First-principles data

rev-vdW-DF2 predicts that C3 Ge1 Si4 in Pmm2 has a unit cell volume (Z = 1) of 110.2 Å³. r2SCAN+U predicts that F6 Mo1 Pb1 Rb1 in Imma has a unit cell volume of 660.6 Å³, a number of atoms in the cell of 36 and a volume per atom of 18.35 Å³. PBEsol predicts that Ir2CoNiCu2Al6 in I4mm has a unit cell volume (24 atoms) of 302.2 Å³. SCAN gives LiBeP in R-3m a unit cell volume (hexagonal axes, 18 atoms) of 241.0 Å³. PBEsol predicts that Ag3 Co3 Pt1 Rh1 in P-4m2 has a unit cell volume (Z = 1) of 110.7 Å³ and a volume per atom of 13.83 Å³. PET-OMat-S (machine-learned potential) predicts that B2 ScRh in Pm-3m has a unit cell volume (2 atoms) of 33.77 Å³ and a volume per atom of 16.88 Å³. r2SCAN predicts that H4 Li3 Na1 in Pm-3m has a unit cell volume of 78.32 Å³ and a number of atoms in the cell of 8. r2SCAN gives Ca1 Pt1 Sr1 in Pnma a unit cell volume of 340.4 Å³ and a number of atoms in the cell of 12. rev-vdW-DF2 gives WMoTe4 in P-6m2 a unit cell volume (6 atoms) of 152.5 Å³ and a volume per atom of 25.42 Å³. r2SCAN gives B2 Cs1 Nb1 O6 in Pmn21 a unit cell volume (20 atoms) of 295.6 Å³. r2SCAN+U+rVV10 predicts that Ni1 O5 Sn2 in P21/c has a unit cell volume of 725.1 Å³ and a number of formula units Z of 8. CHGNet 0.3.0 (machine-learned potential) gives Al3 N4 Sc1 in Pm a unit cell volume of 92.32 Å³ and a number of formula units Z of 1.